| formula | symmetry | case | functional | result |
|---|---|---|---|---|
| LaAu₆ | #15 | (001)-oriented surface, 8.9 Å film | r²SCAN | density of states N(E) averaged over approximately E_F ± 0.2 eV 0.277 states/eV per atom |
| FeCo₃Ni₂ | #10 | - | optB86b-vdW | density of states N(E) averaged over approximately E_F ± 0.2 eV 1.080 states/eV per atom; spin polarisation near the Fermi level -68.53 %; maximum local spin moment 2.421 μB |